DFT results

| compound | space group | system | method | surface electron affinity χ from a semilocal functional [eV] | E_vac − E_VBM (semilocal DFT) [eV] |
|---|---|---|---|---|---|
| InGaO3 II(10-10) slab | - | - | r²SCAN+rVV10 | 4.40 | 6.61 |
| KInCr2O8 | R-3 | (0001) surface | r²SCAN+rVV10 | 4.19 | 7.14 |